First-principles data

formula	symmetry	method	remark	result
KSr2PuO5	Immm	r2SCAN	-	magnetic moment per formula unit 0.00 μB
Li2NiCu5	F222	r2SCAN	-	magnetic moment per formula unit 0.00 μB
monoclinic Ge4TeSe3	Pm	r2SCAN+rVV10	-	total spin moment 0.00 μB per formula unit
tetragonal Ni5Au4	I4/mmm	PBEsol	another spin order may be lower	magnetic moment 1.90 μB per formula unit